First-principles data

SrGeWO₆ [P312, #149], for T = 600 K / DFT-r2SCAN / lattice contribution to the thermal conductivity along a within one grain of size 100 nm 2.2 W m⁻¹ K⁻¹ / phonon thermal conductivity in the b direction inside one 100 nm grain 2.2 W m⁻¹ K⁻¹ / c-axis lattice thermal conductivity of a single 100 nm grain 1.4 W m⁻¹ K⁻¹